Crystal	Symmetry	Method	Result
terbium iron garnet (TbIG)	-	rVV10	conventional cell volume 1946 Å³; number of formula units Z 8
ZrRh	Pm-3m	optB88-vdW	conventional cell volume (Z = 1) 35.59 Å³
K2Na2PdH4 (potassium sodium palladium hydride)	I4mm, No. 107	r2SCAN+rVV10	conventional cell volume (Z = 2) 316.8 Å³
Ga7AlTeSe7	P3m1	r2SCAN+D3(BJ)	conventional cell volume 404.1 Å³; number of formula units Z 1